Task: estimate the r²SCAN result for Ba2Au5Ge2 [P4/mmm].
Answer: small-sphere absorption in water over the 400–700 nm range 22 μm²/μm³ and small-sphere absorption in water over the 700–1350 nm range 6.8 μm²/μm³

Q: What does r²SCAN give for Rh2GeAs [Pmn21]?
A: The small-sphere absorption in water over the 400–700 nm range is 10 μm²/μm³ and the small-sphere absorption in water over the 700–1350 nm range is 3.0 μm²/μm³.

Q: What does r²SCAN+rVV10 give for La2MgN [R3m]?
A: The small-sphere absorption in water over the 400–700 nm range is 37 μm²/μm³ and the small-sphere absorption in water over the 700–1350 nm range is 5.5 μm²/μm³.

Task: estimate the r²SCAN result for Ca2AgIn7 [P-4m2].
Answer: small-sphere absorption in water over the 400–700 nm range 11 μm²/μm³ and small-sphere absorption in water over the 700–1350 nm range 4.6 μm²/μm³

Task: estimate the r²SCAN result for Y3PtGa3Si2 [P-62m].
Answer: small-sphere absorption in water over the 400–700 nm range 9.9 μm²/μm³ and small-sphere absorption in water over the 700–1350 nm range 4.3 μm²/μm³

Q: What does r²SCAN give for Zr2Pt9Ge [P4/mmm]?
A: The small-sphere absorption in water over the 400–700 nm range is 7.8 μm²/μm³ and the small-sphere absorption in water over the 700–1350 nm range is 2.1 μm²/μm³.

Q: What does r²SCAN give for Ta3Al3B [Fd-3m]?
A: The small-sphere absorption in water over the 400–700 nm range is 12 μm²/μm³ and the small-sphere absorption in water over the 700–1350 nm range is 4.5 μm²/μm³.

Task: estimate the r²SCAN result for Ni3FeSe4 [P-43m].
Answer: small-sphere absorption in water over the 400–700 nm range 28 μm²/μm³ and small-sphere absorption in water over the 700–1350 nm range 9.3 μm²/μm³

Q: What does r²SCAN give for epsilon-ZrH2 [I4/mmm]?
A: The small-sphere absorption in water over the 400–700 nm range is 19 μm²/μm³ and the small-sphere absorption in water over the 700–1350 nm range is 5.9 μm²/μm³.

Task: estimate the r²SCAN result for CaMg3Zn3 [P63/m].
Answer: small-sphere absorption in water over the 400–700 nm range 11 μm²/μm³ and small-sphere absorption in water over the 700–1350 nm range 2.8 μm²/μm³

Q: What does r²SCAN give for La4B3C4 [P2/m]?
A: The small-sphere absorption in water over the 400–700 nm range is 14 μm²/μm³ and the small-sphere absorption in water over the 700–1350 nm range is 12 μm²/μm³.

Q: What does r²SCAN give for TiNiRhSn [I-4m2]?
A: The small-sphere absorption in water over the 400–700 nm range is 9.6 μm²/μm³ and the small-sphere absorption in water over the 700–1350 nm range is 3.5 μm²/μm³.

Task: estimate the r²SCAN result for Zr4VNi4P4 [I4/m].
Answer: small-sphere absorption in water over the 400–700 nm range 13 μm²/μm³ and small-sphere absorption in water over the 700–1350 nm range 5.6 μm²/μm³

Q: What does r²SCAN give for Ca3Mg2Al9 [Immm]?
A: The small-sphere absorption in water over the 400–700 nm range is 9.6 μm²/μm³ and the small-sphere absorption in water over the 700–1350 nm range is 4.6 μm²/μm³.

Task: estimate the r²SCAN result for Zr6IrAs2 [P-62m].
Answer: small-sphere absorption in water over the 400–700 nm range 15 μm²/μm³ and small-sphere absorption in water over the 700–1350 nm range 4.0 μm²/μm³

Q: What does r²SCAN give for Sc3SnCN [P-3m1]?
A: The small-sphere absorption in water over the 400–700 nm range is 20 μm²/μm³ and the small-sphere absorption in water over the 700–1350 nm range is 5.2 μm²/μm³.